First-principles data

With PET-MAD-S 1.6 (machine-learned potential), we obtain for Al3P2N (P-4m2, #115) an elastic constant C44 of 82.67 GPa, a Poisson's ratio (Hill average) of 0.255, a Vickers hardness (empirical estimate) of 10.06 GPa, a longitudinal speed of sound in a polycrystal of 8.755 km/s, a transverse speed of sound in a polycrystal of 5.021 km/s and an elastic Debye temperature of 653.2 K.

With r²SCAN shifted to the HSE06 gap, we obtain for BaSr2SnO5 (Immm, #71) an onset of direct absorption at 1 per μm of 4.70 eV, a computed onset above band gap of 0.38 eV, an onset of direct absorption at 10 per μm of 5.41 eV, a direct absorption at 589 nm of 0.00 per μm and an efficiency of an ideal solar cell 0.5 μm thick by direct absorption of 0.0 %.

With PBEsol, we obtain for the (110) surface of K2MnHgCl6 (P-1) (10.8 Å film) (remark: not the ground state) a surface electron affinity of 4.50 eV.

With r²SCAN+rVV10, we obtain for Ge5Te4Se (I4/mmm, #139) an elastic constant (C11) of 114 GPa, an elastic constant (C12) of 47.0 GPa, an elastic constant (C13) of -1.9 GPa, an elastic constant (C33) of 170 GPa, an elastic constant (C44) of 26.4 GPa and an elastic constant (C66) of 86.4 GPa.

With r2SCAN, we obtain for Sr3Ge2O7 (I4/mmm, #139) a lattice thermal conductivity in its best direction at 300 K by the Boltzmann equation in r2SCAN of 9.08 W/(m K).

With MACE-MPA-0 (machine-learned potential), we obtain for SrSiN2 (Cmce, #64) (remark: doubtful: the cell is unstable against strain in DFT) a bulk modulus of 110 GPa.

With r2SCAN, we obtain for Ni4Pd2Pt (Cmmm, #65) a sizes of spin moments (with spin-orbit coupling, Ni) of 0.88 μB, a sizes of spin moments (with spin-orbit coupling, Pd) of 0.21 μB, a sizes of spin moments (with spin-orbit coupling, Pt) of 0.24 μB and a net spin moment (with spin-orbit coupling) of 3.86 μB per formula unit.

Calculations on rock-salt InP (Fm-3m, #225) with PET-OMAD-S (machine-learned potential) yield a bulk modulus of 80 GPa. Measurements on InP (Fm-3m) find a bulk modulus of 130 GPa (NaCl, high-pressure phase, extrapolated to zero pressure, ADXD).

Calculations on Mg3Pt12Zn (P4/mmm) with r2SCAN (remark: metallic, and in good metals electrons carry most of the heat) yield a bulk over shear modulus of 2.56, a longitudinal sound speed of 4.34 km/s, a transverse sound speed of 2.20 km/s, a mean sound speed of 2.47 km/s, a Debye temperature of 297 K and a minimum lattice thermal conductivity of 0.80 W/(m K).

Calculations on MgZrAu2 (P4/mmm) with r2SCAN yield an interband ε2 (3 eV) of 8.3 and an interband ε2 (5 eV) of 7.5.

With r²SCAN+U, we obtain for Ba2Fe2O5 (C2/c, #15) a gap slope with pressure of -10.1 meV/GPa, a computed gap slope with log volume of 0.78 eV, a computed least direct gap slope with log volume of 1.23 eV, a log moment slope with log volume of 0.11 and a hydrostatic bulk modulus of 77.1 GPa.

Calculations on SrSnS2 (Pmn2_1, #31) with r²SCAN+rVV10 shifted to the HSE06 gap yield a computed onset above band gap of 0.03 eV, an onset of direct absorption at 10 per μm of 1.87 eV, a direct absorption at 589 nm of 12 per μm and an efficiency of an ideal solar cell 0.5 μm thick by direct absorption of 31.9 %.